First-principles data

Ga2 Te6 Zn3 (C2, monoclinic) by r2SCAN+rVV10 -> normalized first moment of the occupied Te 5s projected density of states about the VBM -11.16 eV, tellurium 5p occupation number per atom 4.6, normalized first moment of the occupied Te 5p projected density of states about the VBM -2.56 eV
Ag1 Fr1 Te3 Th1 (Cmcm, orthorhombic) by r2SCAN+rVV10 -> normalized first moment of the occupied Te 5s projected density of states about the VBM -10.35 eV, tellurium 5p occupation number per atom 4.6, normalized first moment of the occupied Te 5p projected density of states about the VBM -1.76 eV
Li2 Pa1 Rb2 Se4 (C2/m, monoclinic) by r2SCAN+rVV10 -> normalized first moment of the occupied Se 4p projected density of states about the VBM -2.84 eV
Cl7 In2 K1 Sn2 (Imm2, orthorhombic) by r2SCAN+rVV10 -> normalized first moment of the occupied Sn 5s projected density of states about the VBM -5.52 eV, tin 5p occupation number per atom 1.5, chlorine 3p occupation number per atom 5.5, normalized first moment of the occupied Cl 3p projected density of states about the VBM -3.47 eV